CuMnVO4 (Cmcm); r2SCAN+U with the gap of HSE06, with independent particles; thin-film extinction coefficient (k) at λ = 365 nm 0.75; 365 nm refractive index (RI) of the film 2.68
MgAgSb (magnesium silver antimonide) (F$\bar{4}$3m, No. 216); r2SCAN with the gap of HSE06, with independent particles; thin-film extinction coefficient (k) at λ = 365 nm 3.01; 365 nm refractive index (RI) of the film 4.11
Cu2HgSnTe2S2 (C2); r2SCAN+rVV10, with independent particles; thin-film extinction coefficient (k) at λ = 365 nm 1.46; 365 nm refractive index (RI) of the film 3.17